First-principles data

formula  symmetry  method  result
PbLuCuS3  Cmcm, No. 63  r²SCAN  mean Pb Bader volume 23.3 Å3; mean Lu Bader volume 13.4 Å3; mean Cu Bader volume 12.6 Å3; mean S Bader volume 25.5 Å3
calcium zirconium trioxide  Pnma, No. 62  r²SCAN  mean Ca Bader volume 11.2 Å3; mean Zr Bader volume 10.0 Å3; mean O Bader volume 13.0 Å3
LaIrPdSn2  P4/nmm  r²SCAN  mean La Bader volume 22.6 Å3; mean Ir Bader volume 23.5 Å3; mean Pd Bader volume 23.0 Å3; mean Sn Bader volume 20.9 Å3
In2Sn2Se5  C2/m, No. 12  r2SCAN+rVV10  mean In Bader volume 22.2 Å3; mean Sn Bader volume 24.2 Å3; mean Se Bader volume 36.1 Å3
Al2IrO6  P42/mnm, No. 136  r²SCAN  mean Al Bader volume 3.2 Å3; mean Ir Bader volume 10.5 Å3; mean O Bader volume 11.4 Å3
K2SmMoO4(PO4)  Ibca  r²SCAN  mean K Bader volume 20.8 Å3; mean Sm Bader volume 14.5 Å3; mean Mo Bader volume 11.5 Å3; mean P Bader volume 2.8 Å3; mean O Bader volume 17.5 Å3
Cs2NpS2Cl2  I4/mmm, No. 139  r2SCAN+rVV10  mean Cs Bader volume 38.3 Å3; mean Np Bader volume 18.9 Å3; mean S Bader volume 30.9 Å3; mean Cl Bader volume 36.1 Å3
Sc4PBr6  Pbam, No. 55  r2SCAN+rVV10  mean Sc Bader volume 11.2 Å3; mean P Bader volume 27.6 Å3; mean Br Bader volume 34.3 Å3
Zr2Mn3Ga  P63/mmc, No. 194  r²SCAN  mean Zr Bader volume 16.6 Å3; mean Mn Bader volume 16.5 Å3; mean Ga Bader volume 19.2 Å3
LuGa2  Imma, No. 74  r²SCAN  mean Lu Bader volume 15.9 Å3; mean Ga Bader volume 20.4 Å3
SrRh6SbAs3  P-6m2, No. 187  r²SCAN  mean Sr Bader volume 16.2 Å3; mean Rh Bader volume 16.8 Å3; mean Sb Bader volume 15.3 Å3; mean As Bader volume 16.6 Å3
SrSbTeO6  P-31c, No. 163  r²SCAN  mean Sr Bader volume 18.1 Å3; mean Sb Bader volume 9.2 Å3; mean Te Bader volume 11.6 Å3; mean O Bader volume 16.1 Å3
Cu2PtAl  I-4m2  r²SCAN  mean Cu Bader volume 11.9 Å3; mean Pt Bader volume 22.2 Å3; mean Al Bader volume 5.8 Å3
Pt2Zn  C2/m, No. 12  r²SCAN  mean Pt Bader volume 16.9 Å3; mean Zn Bader volume 10.1 Å3
ordered Cs1.5K0.5CdPb  Pm, No. 6  r²SCAN  mean Cs Bader volume 45.4 Å3; mean K Bader volume 29.0 Å3; mean Cd Bader volume 41.1 Å3; mean Pb Bader volume 59.7 Å3
ordered Mg0.5Zn0.5Cu  Fm-3m, No. 225  r²SCAN  mean Mg Bader volume 5.3 Å3; mean Cu Bader volume 16.9 Å3; mean Zn Bader volume 15.0 Å3
ZrRh4Si2  Pnma, No. 62  r²SCAN  mean Zr Bader volume 12.5 Å3; mean Rh Bader volume 16.7 Å3; mean Si Bader volume 10.1 Å3
RbBiPo2  R-3m, No. 166  r2SCAN+rVV10  mean Rb Bader volume 31.1 Å3; mean Bi Bader volume 29.0 Å3; mean Po Bader volume 51.7 Å3
Ta2Pd9Al  P4/mmm, No. 123  r²SCAN  mean Ta Bader volume 12.9 Å3; mean Pd Bader volume 16.2 Å3; mean Al Bader volume 8.4 Å3
K2PbF6  P-3m1  r²SCAN  mean K Bader volume 19.1 Å3; mean Pb Bader volume 12.9 Å3; mean F Bader volume 15.4 Å3
ZrIn3  I4/mmm  r²SCAN  mean Zr Bader volume 17.8 Å3; mean In Bader volume 23.9 Å3
Sc11Ni4In9  Cmmm  r²SCAN  mean Sc Bader volume 12.4 Å3; mean Ni Bader volume 20.8 Å3; mean In Bader volume 28.9 Å3
AlTaO4  C2/m  r²SCAN  mean Al Bader volume 3.2 Å3; mean Ta Bader volume 9.6 Å3; mean O Bader volume 14.2 Å3
Ge7Si25  P1, No. 1  r²SCAN  mean Ge Bader volume 22.9 Å3; mean Si Bader volume 20.0 Å3